First-principles data

PBEsol+DMFT gives NbCo2Pt (space group Fm-3m, No. 225) a largest lasting moment of a d shell in the paramagnet of 0.713 μB, a largest instantaneous moment of a d shell of 1.754 μB and a mass enhancement of the quasiparticles of 2.165. PBEsol+DMFT predicts that a neutral iron-site vacancy in FePt4Ni3 (space group I4/mmm, No. 139) (32-atom supercell) has a largest lasting moment of a d shell in the paramagnet of 2.833 μB and a largest instantaneous moment of a d shell of 2.996 μB.